Computed values

formula; space group; case; functional; remark; formation enthalpy [eV]
Sc2InSe4; #63; neutral V_{Se}, Se-rich growth conditions; r²SCAN; -; 1.7
Cd5ZnSTe5; #156; neutral V_{Cd} (site 3 of 5), 36-site supercell, all Δμ = 0 relative to the elemental phases; GAM; doubtful: it includes the strain energy of another functional's geometry; 1.8
Zr2TiMo3N6; #149; neutral Zr_{Mo} (site 1 of 3), 36-site supercell, all Δμ = 0 relative to the elemental phases; OFR2; doubtful: it includes the strain energy of another functional's geometry; -2.0
Cd2ZnTe3; #1; neutral V_{Zn}, 36-site supercell, all Δμ = 0 relative to the elemental phases; vdW-DF3-opt1; doubtful: it includes the strain energy of another functional's geometry; 2.2
Y3CuSnS7; #173; neutral V_{S}, S-rich chemical potential, lattice site 6c, frac. coords. [0.08, 0.56, 0.74]; r²SCAN; -; 1.6
InGa6AlN8; #156; neutral V_{Ga} (site 1 of 6), 48-site supercell, all Δμ = 0 relative to the elemental phases; r²SCAN; -; 7.6
MgCuP; #216; neutral V_{P}, 24-site supercell, all Δμ = 0 relative to the elemental phases; WC; doubtful: it includes the strain energy of another functional's geometry; 1.5
V3Mo2Pd; #123; neutral Vac_{Pd}, 24-site supercell, all Δμ = 0 relative to the elemental phases; GGA-PBEsol; -; 2.4
Ta3WSe8; -; neutral V_{Se} (site 3 of 4) in a sheet, 36-site supercell, all Δμ = 0 relative to the elemental phases; GGA-PBEsol; -; 2.8
PbGe2Br6; #166; neutral Ge_{i}, 36-site supercell, all Δμ = 0 relative to the elemental phases; HSE; doubtful: it includes the strain energy of another functional's geometry; 2.6
La2MnRh3Ge4; #115; neutral V_{La}, La-rich growth conditions; r²SCAN; -; 4.0
B2 FeRh; Pm-3m; neutral Fe vacancy, Fe-rich; r²SCAN; -; 1.2